Simulation summary

Sr2BN2F in Pnma, at 300 K
functional: DFT-r2SCAN
lattice thermal conductivity (a): 2.7 W/(m K)
lattice thermal conductivity (b): 4.4 W/(m K)
lattice thermal conductivity (c): 1.9 W/(m K)